Simulation summary

We ran a learned potential on BaPb14Ti16SnO48 [P4mm] (pair: Pb Sn) and found that its cost of the cheapest exchange of two atoms by a learned potential, in cells that it relaxed and DFT didn't is -0.05 eV and its height of the lowest other order in the smallest cells, or in any if it lies clearly below the crystal, by a learned potential, in cells that it relaxed and DFT didn't is -1 meV per atom.